Calculated properties

- Sc2Ti2Sn2N(001) surface (I4/mmm), 14.7 Å thin film: WC work function 3.3 eV
- Hf3ZrGe4Sb4 (I4mm): r2SCAN density of states within about 0.4 eV of the Fermi level 0.323 states/eV per atom
- alpha-GaN, Be–Fe complex (Be(Ga)–Fe(Ga)): HSE06 transition level above valence band (+1/0) 0.02 eV, transition level below conduction band (+1/0) 3.17 eV, transition level above valence band (0/-1) 0.62 eV, transition level below conduction band (0/-1) 2.57 eV, transition level above valence band (-1/-2) 3.18 eV, transition level below conduction band (-1/-2) 0.02 eV
- ZnAs (Cm): r2SCAN elastic constant (C46) 13.3 GPa
- CaS(100) (Fm-3m)/Mg2Sn(110) (Fm-3m) junction, coincidence cell 2: r²SCAN+rVV10 with HSE06 band edges valence offset (film less substrate) -2.94 eV, conduction offset (film less substrate) 0.416 eV
- YAsTe (Pnma), at 600 K: r²SCAN+rVV10 frequency below which heat is carried (50%) 60 cm-1, frequency below which heat is carried (90%) 125 cm-1
- garnet-type Co3Al2Si3O12: rev-vdW-DF2 isotropic shear modulus 87.0 GPa, isotropic Young's modulus 224 GPa, isotropic Poisson's ratio 0.286, elastic constant C11 295 GPa, elastic constant C12 114 GPa, elastic constant C13 114 GPa
- Cu2ZnB2O6 (P21/c): r2SCAN electron effective mass 16.00 electron masses
- C10H2F4O2S (P-1): r²SCAN+rVV10 distance to the next valence band 0.09 eV
- Na2S (P63/mmc): HSE06 theoretical band gap 2.8 eV
- Ta2NbCN2 (Cm): revTPSS density of states within about 0.2 eV of the Fermi level 0.466 states/eV per atom
- Mn4Co8GaSi3 (R-3m), neutral vacancy on the Co sublattice (V(Co)) (site 3 of 4), 48-atom supercell: r2SCAN density of states within about 0.4 eV of the Fermi level 0.421 states/eV per atom, spin polarisation near the Fermi level 41.46 %, net spin moment of the cell 58.1 μB, largest spin moment on one atom 3.301 μB
- Ag5Br5Cl2 (P-1): r²SCAN+rVV10 states at the Fermi level 0.40 per eV per atom
- Mn3Pt4Cu (Pmmm): r2SCAN nearest neighbours (Mn–Pt) 2.67 Å, nearest neighbours (Pt–Cu) 2.69 Å
- Ba3SnTeS4 (Cmcm), La on Ba's site, site 4c at 0 0.05 0.25: r²SCAN+rVV10 with HSE06 band edges zero phonon line (hole capture at charge -1) 1.65 eV, relaxation energy (hole capture at charge -1) 0.73 eV, mean phonon energy (hole capture at charge -1) 26 meV, lower bound on the Huang Rhys factor (hole capture at charge -1) 27.7, classical barrier to nonradiative capture (hole capture at charge -1) 0.29 eV, emission peak if radiative (hole capture at charge -1) 0.92 eV
- Li2CdGeO4 (Pmn21): r2SCAN highest phonon frequency 802 cm-1, highest longitudinal phonon frequency at gamma 802 cm-1, mean phonon frequency 385 cm-1, Debye temperature of the mean phonon frequency 738 K, widest phonon gap 99 cm-1, zero point energy 71.5 meV/atom
- CuGePS (Pca21): HSE06 theoretical least direct gap 1.65 eV, theoretical band gap with spin-orbit coupling 1.37 eV, density 4.36 g/cm³, energy above competing phases -11 meV/atom
- Al6P5As (C222): r2SCAN volume 21 Å³ per atom
- AgCu2NbSe4 (P-42m): r²SCAN+rVV10 field gradient Vzz (Ag) -4.89 ×10²¹ V/m², field gradient's asymmetry (Ag) 0.00, field gradient Vzz (Cu) -1.46 ×10²¹ V/m², field gradient's asymmetry (Cu) 0.23, quadrupole coupling size (Cu) 7.74 MHz, highest NQR line (Cu) 3.90 MHz
- LaHfSbO6 (P312): r2SCAN (remark: signs depend on the cell's orientation) piezoelectric strain coefficient (d14) -3.0 pC/N, piezoelectric strain coefficient (d22) 1.5 pC/N
- Fe4CoAl5 (P4/mmm): r2SCAN bulk modulus 144 GPa
- Ag2SbTe (P-6m2): r²SCAN+SOC (remark: doubtful) mean Fermi velocity 7.318 10⁵ m/s
- α-MoB2(10-11) surface (P6/mmm), top layer B, then Mo: r2SCAN work function 4.9 eV
- Sr2IrO5(100) surface (Pnma), top layer a half-occupied layer of O, then Sr, O and SrIrO2, from the bulk band edges: HSE06 surface ionization energy 5.8 eV